First-principles data

Ga2Cu2ZrHf (No. 187); r2SCAN; cell volume V (6 atoms) 97.74 Å³; volume per atom 16.29 Å³
CuV3Hf2 (No. 166); PBEsol; cell volume V (hexagonal axes, Z = 3) 279.1 Å³
CrCs2S2 (No. 72); PBEsol; cell volume V (20 atoms) 626.4 Å³
AlBiO3 (No. 140); SCAN; cell volume V (20 atoms) 212.4 Å³
Nb6PtAl (Pm-3); PBEsol; cell volume V (Z = 1) 135.2 Å³
hafnium oxysulfide (No. 129); HSEsol; cell volume V 78.66 Å³; number of atoms in the cell 6
PaBiO4 (No. 141); r2SCAN; cell volume V 328.1 Å³; number of formula units Z 4
MnAs4 (No. 12); r2SCAN; cell volume V (Z = 2) 215.2 Å³
Ir5Fe (No. 65); r2SCAN; cell volume V (12 atoms) 167.0 Å³
SrCaNb2O7 (Cmcm); r2SCAN; cell volume V (44 atoms) 605.4 Å³; volume per atom 13.76 Å³
Tl12PdCe4 (No. 229); r2SCAN; cell volume V (Z = 2) 922.4 Å³
MnTiO4 (Pmc21); r²SCAN+U; cell volume V 129.1 Å³; number of atoms in the cell 12
AlZnPS (No. 160); r2SCAN; cell volume V (hexagonal axes, 12 atoms) 239.8 Å³; volume per atom 19.99 Å³
LaLiNCl (No. 160); PBEsol; cell volume V (hexagonal axes, 12 atoms) 234.2 Å³; volume per atom 19.52 Å³
PTaC2 (No. 160); PBEsol+D3(BJ)+SOC; cell volume V (hexagonal axes) 135.1 Å³; number of atoms in the cell 12; volume per atom 11.26 Å³
ZnPbMg2S4 (No. 6); PBEsol; cell volume V 185.8 Å³; number of atoms in the cell 8
Mg2Li (No. 194); PBE; cell volume V 130.0 Å³; number of atoms in the cell 6; volume per atom 21.67 Å³
manganese bismuth (No. 129); r²SCAN+rVV10; cell volume V 113.6 Å³; number of formula units Z 2
Ga2In3PAs4 (No. 44); PET-OMAD-S (machine-learned potential); cell volume V 507.9 Å³; number of formula units Z 2
GaAl3CoRuSc3 (No. 174); optPBE-vdW; cell volume V 152.4 Å³; number of atoms in the cell 9; volume per atom 16.94 Å³
manganese titanate-II; r2SCAN; cell volume V (hexagonal axes) 320.3 Å³; number of atoms in the cell 30; volume per atom 10.68 Å³
Al5Cu4Co (No. 12); MACE-MPA-0 (machine-learned potential); cell volume V (Z = 2) 274.4 Å³
IrNiEu (No. 91); r2SCAN; cell volume V (12 atoms) 203.9 Å³
Rb2AcYTe4 (P2/m); PET-MAD-S 1.6 (machine-learned potential); cell volume V 322.5 Å³; number of formula units Z 1
SnAsTe3 (No. 160); r²SCAN+rVV10; cell volume V (hexagonal axes, Z = 3) 447.8 Å³
Cu2LiKSi4O10F2 (No. 2); r²SCAN+U; cell volume V (20 atoms) 233.6 Å³
VNbTaSi6 (No. 3); r²SCAN+SOC; cell volume V 124.9 Å³; number of atoms in the cell 9
SnMgLi2Se2S2 (No. 7); SevenNet-0 (machine-learned potential); cell volume V 393.7 Å³; number of atoms in the cell 16
Ca2Na (No. 164); r2SCAN; cell volume V 125.5 Å³; number of atoms in the cell 3
CrV3 (No. 225); SCAN; cell volume V (16 atoms) 200.3 Å³
Nb3TaSb4 (No. 25); PBE; cell volume V (8 atoms) 171.6 Å³
Cu2NiFe (No. 119); HSE06; cell volume V 94.33 Å³; number of atoms in the cell 8